Simulation summary

GGA-PBEsol run on Mg2Nb2Ti (I4/mmm), using the Mg2Hf2Ti cell parameters finished: density of states within about 0.2 eV of the Fermi level = 1.343 states/eV per atom
r2SCAN+U run on Fr2PuO3 (Cmc21) finished: sizes of spin moments (with spin-orbit coupling, Pu) = 3.10 μB
r2SCAN+U run on Ca2FeAl2Si4BO16 (P-1) finished: volume = 11 Å³ per atom
r2SCAN meta-GGA run on AlAs (F-43m), Be migration by the vacancy mechanism, zinc-blende, on Al's site, paired with a vacancy of Al, charge -4 (remark: The guest and the vacancy have formal charges of one sign, so they may repel, and be kept together only by the definition) finished: migration barrier (in all three dimensions) = 1.85 eV, top of the highest hop in which the guest moves = 1.85 eV
r2SCAN meta-GGA run on La5Tl3 (I4/mcm) finished: resistivity times mean free path along worst axis = 54.4 ×10⁻¹⁶ Ω m², spin polarisation of current = 13 %
r2SCAN meta-GGA run on PdSe2 (Pbcn) finished: formation energy = -0.2 eV per atom
r2SCAN shifted to the HSE06 gap run on GdIn3S6 (P21/m) finished: computed onset above band gap = 0.29 eV, onset of direct absorption at 10 per μm = 3.00 eV, direct absorption at 589 nm = 0.00 per μm, efficiency of an ideal solar cell 0.5 μm thick by direct absorption = 15.8 %
r2SCAN+rVV10 run on C4H4N2O10V4Zn (Cmcm) finished: hole mass (along b) = 2.6 m_e, hole mass (along c) = 3.6 m_e
r2SCAN+U shifted to the HSE06 gap run on Ca2LaFe3O8 (Pmc21) finished: refractive index at long wavelengths = 2.11, electronic permittivity = 4.44, refractive index at 589 nm = 2.18, birefringence at long wavelengths = 0.019, birefringence at 589 nm = 0.022, Abbe number = 19
r2SCAN meta-GGA run on CrNi2Rh5 (I4/mmm) finished: volume = 13 Å³ per atom
r2SCAN+rVV10 run on Hf2Te3 (P21/m) finished: absorption of a small sphere in water (400 to 700 nm) = 12 μm²/μm³, absorption of a small sphere in water (700 to 1350 nm) = 8.6 μm²/μm³
HSE06+D3 run on 16H polytype of CdI2 (P63mc), 2D sheet, 2 monolayers finished: cleavage energy = 0.1 J/m²